When Sr4Pd2Al3 (C2/m) is calculated with r²SCAN, the plasma frequency is 3.11 eV, the rms Fermi velocity is 4.42 ×10⁵ m/s, the resistivity times mean free path is 25.5 ×10⁻¹⁶ Ω m², the lowest plasma frequency is 2.32 eV, the highest plasma frequency is 4.02 eV and the resistivity times mean free path along best axis is 17.4 ×10⁻¹⁶ Ω m².
We ran r²SCAN on Ca2TiNi3As4 (P-4m2) and found that its plasma frequency is 2.74 eV, its rms Fermi velocity is 3.57 ×10⁵ m/s, its resistivity times mean free path is 28.5 ×10⁻¹⁶ Ω m², its lowest plasma frequency is 0.88 eV, its highest plasma frequency is 3.30 eV and its resistivity times mean free path along best axis is 20.2 ×10⁻¹⁶ Ω m².
When PtAgAu2Sn6 (P21/c) is calculated with r²SCAN, the plasma frequency is 3.97 eV, the rms Fermi velocity is 6.19 ×10⁵ m/s, the resistivity times mean free path is 20.8 ×10⁻¹⁶ Ω m², the lowest plasma frequency is 3.72 eV, the highest plasma frequency is 4.38 eV and the resistivity times mean free path along best axis is 17.8 ×10⁻¹⁶ Ω m².
We ran r²SCAN on VNiAs (P-62m) and found that its plasma frequency is 1.69 eV, its rms Fermi velocity is 1.31 ×10⁵ m/s, its resistivity times mean free path is 24.5 ×10⁻¹⁶ Ω m², its lowest plasma frequency is 1.08 eV, its highest plasma frequency is 2.50 eV and its resistivity times mean free path along best axis is 11.5 ×10⁻¹⁶ Ω m².
We ran r²SCAN on Ti6SiAs2 (P-62m) and found that its plasma frequency is 1.64 eV, its rms Fermi velocity is 2.34 ×10⁵ m/s, its resistivity times mean free path is 44.6 ×10⁻¹⁶ Ω m², its lowest plasma frequency is 1.60 eV, its highest plasma frequency is 1.71 eV and its resistivity times mean free path along best axis is 40.7 ×10⁻¹⁶ Ω m².
We ran r²SCAN on CsCu2Se2 (I4/mmm) and found that its plasma frequency is 2.46 eV, its rms Fermi velocity is 3.27 ×10⁵ m/s, its resistivity times mean free path is 26.9 ×10⁻¹⁶ Ω m², its lowest plasma frequency is 1.01 eV, its highest plasma frequency is 2.93 eV and its resistivity times mean free path along best axis is 19.2 ×10⁻¹⁶ Ω m².
When V5Pt (C2/m) is calculated with r²SCAN, the plasma frequency is 4.62 eV, the rms Fermi velocity is 4.12 ×10⁵ m/s, the resistivity times mean free path is 10.4 ×10⁻¹⁶ Ω m², the lowest plasma frequency is 4.11 eV, the highest plasma frequency is 4.94 eV and the resistivity times mean free path along best axis is 9.07 ×10⁻¹⁶ Ω m².
We ran r²SCAN on LuNiP (P63/mmc) and found that its plasma frequency is 3.90 eV, its rms Fermi velocity is 4.85 ×10⁵ m/s, its resistivity times mean free path is 16.6 ×10⁻¹⁶ Ω m², its lowest plasma frequency is 3.59 eV, its highest plasma frequency is 4.04 eV and its resistivity times mean free path along best axis is 16.5 ×10⁻¹⁶ Ω m².
We ran r²SCAN on Ti2Fe3Al (P4/mmm) and found that its plasma frequency is 3.94 eV, its rms Fermi velocity is 3.10 ×10⁵ m/s, its resistivity times mean free path is 11.5 ×10⁻¹⁶ Ω m², its lowest plasma frequency is 3.53 eV, its highest plasma frequency is 4.13 eV and its resistivity times mean free path along best axis is 11.0 ×10⁻¹⁶ Ω m².
We ran r²SCAN on Ce6Mg23P (Fm-3m) and found that its plasma frequency is 1.98 eV, its rms Fermi velocity is 2.64 ×10⁵ m/s, its resistivity times mean free path is 38.5 ×10⁻¹⁶ Ω m² and its spin polarisation of current is -5 %.
We ran r²SCAN+rVV10 on La2NiBeI (P-6m2) and found that its plasma frequency is 2.48 eV, its rms Fermi velocity is 3.47 ×10⁵ m/s, its resistivity times mean free path is 29.5 ×10⁻¹⁶ Ω m², its lowest plasma frequency is 0.50 eV, its highest plasma frequency is 3.02 eV and its resistivity times mean free path along best axis is 20.0 ×10⁻¹⁶ Ω m².
When ordered ScHf0.5Ti1.5N3 (C2/m) is calculated with r²SCAN, the plasma frequency is 5.45 eV, the rms Fermi velocity is 5.79 ×10⁵ m/s, the resistivity times mean free path is 10.2 ×10⁻¹⁶ Ω m², the lowest plasma frequency is 5.28 eV, the highest plasma frequency is 5.74 eV and the resistivity times mean free path along best axis is 9.24 ×10⁻¹⁶ Ω m².
We ran r²SCAN on Y2CuGa3 (Pmm2) and found that its plasma frequency is 4.78 eV, its rms Fermi velocity is 5.82 ×10⁵ m/s, its resistivity times mean free path is 13.2 ×10⁻¹⁶ Ω m², its lowest plasma frequency is 3.94 eV, its highest plasma frequency is 6.05 eV and its resistivity times mean free path along best axis is 8.00 ×10⁻¹⁶ Ω m².
When V3C (Pnma) is calculated with r²SCAN, the plasma frequency is 2.66 eV, the rms Fermi velocity is 1.90 ×10⁵ m/s, the resistivity times mean free path is 14.1 ×10⁻¹⁶ Ω m², the lowest plasma frequency is 1.95 eV, the highest plasma frequency is 3.22 eV and the resistivity times mean free path along best axis is 9.86 ×10⁻¹⁶ Ω m².
When KH2C10O8S4 (P-1) is calculated with r²SCAN, the plasma frequency is 1.01 eV, the rms Fermi velocity is 2.35 ×10⁵ m/s, the resistivity times mean free path is 114 ×10⁻¹⁶ Ω m², the lowest plasma frequency is 0.02 eV, the highest plasma frequency is 1.74 eV and the resistivity times mean free path along best axis is 38.1 ×10⁻¹⁶ Ω m².
We ran r²SCAN on CoPd2Ag (R-3m) and found that its plasma frequency is 6.36 eV, its rms Fermi velocity is 5.35 ×10⁵ m/s, its resistivity times mean free path is 8.08 ×10⁻¹⁶ Ω m², its lowest plasma frequency is 5.52 eV, its highest plasma frequency is 6.75 eV and its resistivity times mean free path along best axis is 6.68 ×10⁻¹⁶ Ω m².